First-principles data

Sr2CaS3 [P-3m1] / r2SCAN+rVV10 / E_hull 12 meV/atom / crystal binding energy relative to isolated atoms 5.03 eV per atom / crystallographic density Dx 3.35 g cm⁻³